Calculated properties

DFT (PBEsol) predicts that TiGeO4 [I-4m2, no. 119] has a unit cell volume of 132.7 Å³ and a number of formula units Z of 2.

r2SCAN meta-GGA predicts that AlGaNi2 [Fm-3m, no. 225] has a unit cell volume (16 atoms) of 188.8 Å³.

DFT (PBEsol) gives MgCd3Zn2Se6 [P3m1] a unit cell volume of 309.9 Å³, a number of formula units Z of 1 and a volume per atom of 25.83 Å³.

HSE06 hybrid DFT gives AlGaS2Se [Cm, no. 8] a unit cell volume (Z = 2) of 233.9 Å³ and a volume per atom of 23.39 Å³.

r2SCAN+U gives WHoSr2O6 [C2/m, no. 12] a unit cell volume (20 atoms) of 278.4 Å³.

DFT-LDA predicts that chromium monotelluride (CrTe) [I-4m2, no. 119] (remark: not the ground state) has a unit cell volume of 96.19 Å³ and a number of formula units Z of 2.

rev-vdW-DF2 gives ZnPbS2 [P-6m2, no. 187] a unit cell volume of 221.6 Å³ and a number of formula units Z of 2.

PET-OMat-S (machine-learned potential) gives TiMo2Si6 [C222] a unit cell volume of 246.2 Å³ and a number of formula units Z of 2.

MS-PBEl predicts that CdPb2SSe2 [C2, no. 5] has a unit cell volume (Z = 2) of 319.1 Å³.

r2SCAN meta-GGA gives TaV2C [Cmcm] a unit cell volume of 189.3 Å³ and a number of atoms in the cell of 16.

DFT (PBEsol) predicts that Au2BaO4 [I41/a, no. 88] has a unit cell volume of 421.7 Å³, a number of formula units Z of 4 and a volume per atom of 15.06 Å³.

HSE06 hybrid DFT gives cuprous oxide (Cu2O) [Fm-3m, no. 225] a unit cell volume of 134.4 Å³, a number of formula units Z of 4 and a volume per atom of 11.20 Å³.

r2SCAN meta-GGA predicts that TiW2Re4 [I4mm] has a unit cell volume of 213.4 Å³, a number of atoms in the cell of 14 and a volume per atom of 15.25 Å³.

r2SCAN+U predicts that W8SnCr7Sr16O48 [R3, no. 146] has a unit cell volume (hexagonal axes) of 2964 Å³ and a number of formula units Z of 3.

r2SCAN meta-GGA gives Pd4NiIr [Amm2, no. 38] a unit cell volume (12 atoms) of 172.6 Å³ and a volume per atom of 14.39 Å³.

r2SCAN+rVV10 gives BeAs2O6 [C2, no. 5] a unit cell volume (18 atoms) of 212.4 Å³.

DFT (PBEsol) gives Sc16SeS [P-62m, no. 189] a unit cell volume (18 atoms) of 397.0 Å³ and a volume per atom of 22.06 Å³.

r2SCAN meta-GGA predicts that Ga3Fe2Mn4 [I4/mmm, no. 139] has a unit cell volume of 246.4 Å³ and a number of formula units Z of 2.

r2SCAN+D3(BJ)-ATM predicts that KNa4I5 [Immm] has a unit cell volume (20 atoms) of 700.6 Å³ and a volume per atom of 35.03 Å³.

DFT (PBEsol) predicts that In2SrBaAs2 [Pm, no. 6] has a unit cell volume (6 atoms) of 181.9 Å³ and a volume per atom of 30.31 Å³.

DFT (PBEsol) predicts that ZrGe5N8 [I-4, no. 82] has a unit cell volume (Z = 2) of 336.4 Å³.

B3LYP predicts that ScSI [Pmmn, no. 59] (remark: it relaxed far from the starting structure) has a unit cell volume (6 atoms) of 292.7 Å³.

DFT-LDA predicts that B20 iron monosilicide has a unit cell volume (8 atoms) of 84.12 Å³ and a volume per atom of 10.52 Å³.

PET-MAD-S 1.6 (machine-learned potential) gives MoSi [Pm-3m, no. 221] a unit cell volume (Z = 1) of 27.49 Å³ and a volume per atom of 13.74 Å³.